Calculated properties

At the r²SCAN level, Na5IO4Cl2 (Amm2, no. 38) shows a calculated bandgap of 3.72 eV. At the HSEsol level, Cs23AlTh12Se36 (Cm, no. 8) shows a calculated bandgap of 1.40 eV.